Compound & Symmetry & Method & Remark & Result \\
\hline
NaMn$_2$InCl$_6$ & C2/c & r2SCAN+U+rVV10 & - & net moment per formula unit 0.00 μB \\
Sr7UGe8 & Cmm2 & PBE & - & net magnetic moment per formula unit 0.00 μB \\
La5AgSi3 & P-62m & r2SCAN & - & net magnetic moment per formula unit 1.76 μB \\
ErMgF$_5$ & P2$_1$/m & r2SCAN & 4f moments left out & magnetic moment 0.00 μB/formula unit \\